Simulation summary

r²SCAN gives Cs2PtC2 (P-3m1) an energy above the convex hull of 0.0 meV per atom, a cohesive energy of 4.63 eV/atom, a crystal density of 5.51 g/cc and a heat of formation with spin-orbit effects included of -0.156 eV/atom.
r²SCAN gives BaTc2F11 (I4/mcm) an energy above the convex hull of 17 meV per atom, a cohesive energy of 4.52 eV/atom and a crystal density of 3.79 g/cc.
r2SCAN+rVV10 gives BaScTe3 (C2/m) an energy above the convex hull of 137 meV per atom, a cohesive energy of 4.25 eV/atom, a crystal density of 5.17 g/cc and a heat of formation with spin-orbit effects included of -1.452 eV/atom.
r2SCAN+U predicts that Ba2Fe3F10 (P21/c) has an energy above the convex hull of 0.0 meV per atom and a crystal density of 4.92 g/cc.
r2SCAN+rVV10 predicts that Cs2AuBr (P4/mmm) has an energy above the convex hull of 9 meV per atom, a cohesive energy of 2.89 eV/atom, a crystal density of 5.94 g/cc and a heat of formation with spin-orbit effects included of -1.148 eV/atom.
r2SCAN+U gives La3BiMn8O20 (Pm) an energy above the convex hull of 0.0 meV per atom, a crystal density of 6.02 g/cc and a heat of formation with spin-orbit effects included of -2.410 eV/atom.
r²SCAN predicts that KNaLi2(SO4)2 (P212121) has an energy above the convex hull of 0.0 meV per atom, a cohesive energy of 4.44 eV/atom and a crystal density of 2.47 g/cc.
r2SCAN+rVV10 gives C6H6IKO4S (P21/c) an energy above the convex hull of 209 meV per atom, a cohesive energy of 4.64 eV/atom, a crystal density of 2.34 g/cc and a heat of formation with spin-orbit effects included of -0.583 eV/atom.
r2SCAN+rVV10 predicts that Rb2Np2ZrS6 (C2/m) has an energy above the convex hull of 19 meV per atom, a cohesive energy of 5.17 eV/atom, a crystal density of 4.83 g/cc and a heat of formation with spin-orbit effects included of -1.866 eV/atom.
r2SCAN+rVV10 predicts that Sr5Sb2O2 (Ima2) has an energy above the convex hull of 69 meV per atom, a cohesive energy of 4.38 eV/atom, a crystal density of 4.51 g/cc and a heat of formation with spin-orbit effects included of -2.042 eV/atom.
r2SCAN+U predicts that FePuF5 (C2/c) has an energy above the convex hull of 92 meV per atom, a crystal density of 5.74 g/cc and a heat of formation with spin-orbit effects included of -3.379 eV/atom.
r2SCAN+rVV10 predicts that C14H16N6NiO4S2 (P-1) has an energy above the convex hull of 182 meV per atom, a cohesive energy of 4.84 eV/atom and a crystal density of 1.72 g/cc.
r²SCAN predicts that CsAg2F7 (C2/c) has an energy above the convex hull of 0.0 meV per atom, a cohesive energy of 2.89 eV/atom and a crystal density of 4.51 g/cc.
r²SCAN predicts that K3Ga2(PO4)3 (Pna21) has an energy above the convex hull of 0.0 meV per atom, a cohesive energy of 5.02 eV/atom and a crystal density of 2.88 g/cc.
r2SCAN+rVV10 gives C12H10Cl2N2S2 (Cc) an energy above the convex hull of 269 meV per atom, a cohesive energy of 4.85 eV/atom and a crystal density of 1.66 g/cc.
r2SCAN+rVV10 gives SrBi2Se4 (Cmcm) an energy above the convex hull of 34 meV per atom, a cohesive energy of 3.52 eV/atom, a crystal density of 6.66 g/cc and a heat of formation with spin-orbit effects included of -0.883 eV/atom.
r²SCAN predicts that Sr8Ga2P (C2/m) has an energy above the convex hull of 61 meV per atom, a cohesive energy of 2.55 eV/atom and a crystal density of 3.03 g/cc.
r²SCAN gives Ba4In2Am2O11 (Amm2) an energy above the convex hull of 28 meV per atom, a cohesive energy of 5.26 eV/atom, a crystal density of 7.51 g/cc and a heat of formation with spin-orbit effects included of -2.734 eV/atom.
r²SCAN predicts that BaSrYBiO6 (P222) has an energy above the convex hull of 18 meV per atom, a cohesive energy of 5.38 eV/atom, a crystal density of 6.66 g/cc and a heat of formation with spin-orbit effects included of -2.607 eV/atom.
r2SCAN+rVV10 gives Tl2AcSbS4 (Imma) an energy above the convex hull of 77 meV per atom, a cohesive energy of 3.97 eV/atom, a crystal density of 6.58 g/cc and a heat of formation with spin-orbit effects included of -0.976 eV/atom.
r²SCAN gives Rb2PuF6 (P-3m1) an energy above the convex hull of 43 meV per atom, a cohesive energy of 4.64 eV/atom, a crystal density of 5.32 g/cc and a heat of formation with spin-orbit effects included of -3.533 eV/atom.
r²SCAN predicts that FrPa2F11 (Ibam) has an energy above the convex hull of 5 meV per atom, a crystal density of 4.36 g/cc and a heat of formation with spin-orbit effects included of -3.935 eV/atom.
r2SCAN+rVV10 predicts that LaZnInSe3 (Cmcm) has an energy above the convex hull of 115 meV per atom, a cohesive energy of 4.03 eV/atom and a crystal density of 5.43 g/cc.
r2SCAN+rVV10 predicts that Rb2U3Se8 (C2/m) has an energy above the convex hull of 63 meV per atom, a cohesive energy of 4.59 eV/atom, a crystal density of 5.42 g/cc and a heat of formation with spin-orbit effects included of -1.430 eV/atom.